First-principles data

Crystal  Space group  Theory  Result
Co₂PtNi  Pmmm, No. 47  PET-OMat-S (machine-learned potential)  cell volume V (4 atoms) 48.84 Å³
PtSn4  Ccce  PET-OMAD-S (machine-learned potential)  volume of the conventional unit cell (20 atoms) 468.2 Å³
VAu  P4/nmm, No. 129  DFT-r2SCAN  unit cell volume 62.05 Å³; number of formula units Z 2
CuMg₃₀MnO₃₂  P4/mmm, No. 123  r2SCAN+U  unit-cell volume (Z = 1) 598.4 Å³
Ge₂PBr  Pmn2₁, No. 31  DFT (LDA)  conventional cell volume (Z = 2) 173.2 Å³
ZrNbW₂Ge₂  P4mm, No. 99  DFT (LDA)  unit cell volume 98.23 Å³; number of atoms in the cell 6
Pd₆Si  Cmcm, No. 63  DFT-r2SCAN  unit-cell volume 413.3 Å³; number of atoms in the cell 28; volume per atom 14.76 Å³
BaAu2H4  P6/mmm  DFT-r2SCAN  cell volume V (7 atoms) 106.3 Å³; volume per atom 15.18 Å³
K₂UBr₆  Fm3̄m, No. 225  DFT-PBEsol  unit cell volume 1245 Å³; number of atoms in the cell 36
B2 MgSc  Pm-3m  MACE-MPA-0 (machine-learned potential)  unit-cell volume 46.42 Å³; number of atoms in the cell 2; volume per atom 23.21 Å³
Ba₂HgO₃  C2/c, No. 15  DFT-HSE06  unit cell volume 941.2 Å³; number of atoms in the cell 48
Ag3GaSiO5  Cc  DFT-r2SCAN  unit cell volume (Z = 4) 538.0 Å³; volume per atom 13.45 Å³